DFT results

KRh2P2 (I4/mmm)
functional: DFT-r2SCAN
lowest principal value of ρ_e-ph at 300 K from the r2SCAN functional: 13.55 uOhm cm